Simulation summary

Compound  Functional  Result
cubic MgAl2O4(100) on orthorhombic CaZrO3(010), lattice match 3  r²SCAN+rVV10  shortest interfacial contact distance 1.84 Å
P6/mmm SrPd5(10-10) on R-3m KNdS2(10-14)  r²SCAN+rVV10  shortest interfacial contact distance 2.29 Å; interfacial dipole energy 1.72 eV
tetragonal ZnSnAs2(101) on orthorhombic Zn2SnO4(001) [spinel (100)]  r²SCAN+rVV10  shortest interfacial contact distance 1.91 Å
P3221 SiO2(01-11) on Fm-3m BaSe(100)  r²SCAN+rVV10  shortest interfacial contact distance 2.26 Å
cubic PdCu3(110) on cubic PbSe(110)  r²SCAN+rVV10  shortest interfacial contact distance 2.41 Å
P-3m1 Ta2C(0001) on R-3m CsICl2(01-12)  r²SCAN+rVV10  shortest interfacial contact distance 2.50 Å; interfacial dipole energy -0.198 eV
P63/mmc Ti2AlC(0001) on Pnma BaCu2Se2(100)  r²SCAN+rVV10  shortest interfacial contact distance 2.47 Å
hexagonal Ta4AlC3(0001) on tetragonal AlGaAs2(112) [zincblende (110)]  r²SCAN+rVV10  shortest interfacial contact distance 2.56 Å; interfacial dipole energy 0.698 eV
P4/mmm NbIr(101) on Pnma SnSe(100)  r²SCAN+rVV10  shortest interfacial contact distance 2.64 Å; interfacial dipole energy 0.47 eV
P-43m Cu3VS4(100) on I41/amd TiO2(112)  r²SCAN+rVV10  shortest interfacial contact distance 1.87 Å
cubic TiRu(100) on rhombohedral LiNbO3(11-20)  r²SCAN+rVV10  shortest interfacial contact distance 1.82 Å; interfacial dipole energy 0.40 eV
I4/mmm Pt2Si(100) on P4/mbm KAlF4(102)  r²SCAN+rVV10  shortest interfacial contact distance 2.39 Å; interfacial dipole energy 1.11 eV
I23 Bi12GeO20(100) on Pnma SrIn2O4(001)  r²SCAN+rVV10  shortest interfacial contact distance 2.17 Å
tetragonal WSi2(110) on tetragonal TeO2(110)  r²SCAN+rVV10  shortest interfacial contact distance 1.71 Å; interfacial dipole energy 0.25 eV
cubic LaMg(100) on cubic InAs(100)  r²SCAN+rVV10  shortest interfacial contact distance 2.66 Å
zinc-blende BeTe(100) on tetragonal InGaAs2(001) [zincblende (100)], lattice match 4  r²SCAN+rVV10  shortest interfacial contact distance 2.27 Å
tetragonal FePt(101) on tetragonal MgF2(101)  r²SCAN+rVV10  shortest interfacial contact distance 2.04 Å; interfacial dipole energy 0.413 eV
hexagonal ZrNi3(10-10) on cubic GeTe(100)  r²SCAN+rVV10  shortest interfacial contact distance 2.23 Å; interfacial dipole energy -0.474 eV
rhombohedral LaAlO3(01-12) on tetragonal Sr2TiO4(001)  r²SCAN+rVV10  shortest interfacial contact distance 2.35 Å
orthorhombic Sr2In2O5(100) on rock-salt NiO(100)  r²SCAN+rVV10  shortest interfacial contact distance 1.94 Å
hexagonal Zr5Al3C(10-10) on TiO2(112) [I41/amd]  r²SCAN+rVV10  shortest interfacial contact distance 1.82 Å; interfacial dipole energy -0.81 eV
hexagonal PtSb(10-11) on cubic PbTe(100)  r²SCAN+rVV10  shortest interfacial contact distance 2.69 Å; interfacial dipole energy 0.612 eV
tetragonal TiAl(110) on tetragonal HfO2(001)  r²SCAN+rVV10  shortest interfacial contact distance 1.89 Å; interfacial dipole energy 0.00503 eV
hexagonal WN(10-10) on hexagonal InN(10-10)  r²SCAN+rVV10  shortest interfacial contact distance 1.88 Å; interfacial dipole energy 1.00 eV